{"formula": "Rb2Mo3As3", "sg": "P-6m2", "xc": "r²SCAN+rVV10", "unit cell volume [Å³]": 415.4, "number of atoms in the cell": 16, "volume per atom [Å³]": 25.96}
{"formula": "Ba2H3I", "sg": "No. 164", "xc": "PBEsol", "unit cell volume (6 atoms) [Å³]": 134.5}
{"formula": "ScTi3C4", "sg": "No. 65", "xc": "PET-MAD-S 1.6 (machine-learned potential)", "unit cell volume (Z = 2) [Å³]": 172.3}
{"formula": "La4Mg", "sg": "No. 139", "xc": "r2SCAN", "unit cell volume [Å³]": 358.2, "number of atoms in the cell": 10}
{"formula": "MnFe2MgN", "sg": "P4/mmm", "xc": "PBEsol", "unit cell volume [Å³]": 53.50, "number of formula units Z": 1, "volume per atom [Å³]": 10.70}
{"formula": "Sn9C7", "sg": "No. 156", "xc": "r²SCAN+rVV10", "unit cell volume [Å³]": 286.7, "number of atoms in the cell": 16, "volume per atom [Å³]": 17.92}
{"formula": "Cs2KInF4", "sg": "Cm", "xc": "PBEsol", "unit cell volume [Å³]": 388.9, "number of atoms in the cell": 16, "volume per atom [Å³]": 24.30}
{"formula": "GaInN2", "sg": "No. 8", "xc": "LDA", "unit cell volume [Å³]": 316.0, "number of formula units Z": 6, "volume per atom [Å³]": 13.17}
{"formula": "ZrAgZn2", "sg": "Fm-3m", "xc": "WC", "unit cell volume [Å³]": 260.0, "number of formula units Z": 4}
{"formula": "CdHg3TeSe3", "sg": "Cm", "xc": "PBEsol", "unit cell volume [Å³]": 480.3, "number of formula units Z": 2}
{"formula": "NaTaO3", "sg": "R-3", "xc": "PET-MAD-S 1.6 (machine-learned potential)", "unit cell volume (hexagonal axes, Z = 6) [Å³]": 382.7}
{"formula": "AlB3P4", "sg": "R3m", "xc": "PET-MAD-S 1.6 (machine-learned potential)", "unit cell volume (hexagonal axes, 24 atoms) [Å³]": 324.3, "volume per atom [Å³]": 13.51}